Within r²SCAN, rhombohedral RbHoO2 (R-3m) is found to have a VB1–VB2 splitting of 0.00 eV.
Heusler Co2FeSi was studied in PBEsol, where its net magnetic moment μ equals 1.3 μB per atom. Experiment gives it a saturation moment per atom of 1.49 μB (bulk).
K2TiGeS5 (Cmc21) was studied in r2SCAN + spin-orbit coupling, where its VB spin splitting equals 0.00 meV and its conduction band spin-splitting energy equals 1 meV.
monoclinic Sc2TiNbN4 (P2/m) was studied in r²SCAN, where its C46 equals 26.8 GPa.